{"compound": "rhombohedral Na₂Ge(OH)₆ (sodium hexahydroxogermanate)", "space_group": "R-3", "method": "r2SCAN+SOC", "valence spin splitting [meV]": 0.00, "valence spin splitting coefficient α [eV Å]": 0.00, "conduction spin splitting [meV]": 0.00, "conduction spin splitting coefficient α [eV Å]": 0.00}